Simulation summary

At the r2SCAN+rVV10 level, Ba2RhBi6 (P-3m1, trigonal) shows a unscreened plasma energy of free electrons of 3.54 eV, a least unscreened plasma energy over polarisations of 2.78 eV, a lowest plasmon of 10.34 eV, a plasmonic quality −ε1/ε2 at 633 nm of 0.27, a sunlight absorbed by an opaque piece of 37 % and a daylight through a 10 nm film of 23 %. According to r2SCAN meta-GGA, BaMg2In4Al (R-3m, rhombohedral) has a unscreened plasma energy of free electrons of 5.37 eV, a least unscreened plasma energy over polarisations of 2.56 eV, a lowest plasmon of 10.70 eV, a plasmonic quality −ε1/ε2 at 633 nm of 0.72, a sunlight absorbed by an opaque piece of 25 % and a daylight through a 10 nm film of 18 %. According to r2SCAN meta-GGA, Y5Cu4Zn (P4/mmm, tetragonal) has a unscreened plasma energy of free electrons of 4.55 eV, a least unscreened plasma energy over polarisations of 4.18 eV, a lowest plasmon of 12.14 eV, a plasmonic quality −ε1/ε2 at 633 nm of 0.22, a sunlight absorbed by an opaque piece of 41 % and a daylight through a 10 nm film of 44 %. At the r2SCAN meta-GGA level, La2AgSi3 (Imm2) shows a unscreened plasma energy of free electrons of 3.26 eV, a least unscreened plasma energy over polarisations of 2.61 eV, a lowest plasmon of 13.33 eV, a sunlight absorbed by an opaque piece of 48 %, a daylight through a 10 nm film of 28 % and a width of hyperbolic range of 0.00 eV. According to r2SCAN meta-GGA, Ti3FePd2Al3 (P-62m) has a unscreened plasma energy of free electrons of 2.46 eV, a least unscreened plasma energy over polarisations of 1.71 eV, a lowest plasmon of 15.77 eV, a sunlight absorbed by an opaque piece of 46 %, a daylight through a 10 nm film of 22 % and a width of hyperbolic range of 0.00 eV. According to r2SCAN meta-GGA, Ba2LaRh9 (R-3m, rhombohedral) has a unscreened plasma energy of free electrons of 3.28 eV, a least unscreened plasma energy over polarisations of 2.31 eV, a lowest plasmon of 10.50 eV, a plasmonic quality −ε1/ε2 at 633 nm of 0.27, a sunlight absorbed by an opaque piece of 35 % and a daylight through a 10 nm film of 20 %. According to r2SCAN meta-GGA, Eu2AgSi3 (Fddd) has a unscreened plasma energy of free electrons of 1.32 eV, a least unscreened plasma energy over polarisations of 0.97 eV, a lowest plasmon of 13.47 eV, a sunlight absorbed by an opaque piece of 57 %, a daylight through a 10 nm film of 30 % and a width of hyperbolic range of 0.00 eV. According to r2SCAN meta-GGA, Ba3Pd3Zn8 (Immm) has a unscreened plasma energy of free electrons of 3.66 eV, a least unscreened plasma energy over polarisations of 2.88 eV, a lowest plasmon of 9.71 eV, a plasmonic quality −ε1/ε2 at 633 nm of 0.63, a sunlight absorbed by an opaque piece of 37 % and a daylight through a 10 nm film of 37 %. At the r2SCAN meta-GGA level, TbRu2Si2 (I4/mmm, tetragonal) shows a unscreened plasma energy of free electrons of 4.76 eV, a least unscreened plasma energy over polarisations of 4.23 eV, a lowest plasmon of 18.28 eV, a sunlight absorbed by an opaque piece of 48 %, a daylight through a 10 nm film of 30 % and a width of hyperbolic range of 0.00 eV. At the r2SCAN meta-GGA level, NbRu2Zn (P4/mmm, tetragonal) shows a unscreened plasma energy of free electrons of 4.87 eV, a least unscreened plasma energy over polarisations of 4.39 eV, a lowest plasmon of 16.90 eV, a sunlight absorbed by an opaque piece of 42 %, a daylight through a 10 nm film of 9 % and a width of hyperbolic range of 0.00 eV. At the r2SCAN meta-GGA level, Y2Cu2Zn (P4/mbm, tetragonal) shows a unscreened plasma energy of free electrons of 4.31 eV, a least unscreened plasma energy over polarisations of 3.80 eV, a lowest plasmon of 13.03 eV, a plasmonic quality −ε1/ε2 at 633 nm of 0.74, a sunlight absorbed by an opaque piece of 37 % and a daylight through a 10 nm film of 40 %. According to r2SCAN meta-GGA, Nb3Ir2Pd (P4/mmm, tetragonal) has a unscreened plasma energy of free electrons of 6.36 eV, a least unscreened plasma energy over polarisations of 4.91 eV, a lowest plasmon of 12.76 eV, a sunlight absorbed by an opaque piece of 36 %, a daylight through a 10 nm film of 15 % and a width of hyperbolic range of 0.00 eV.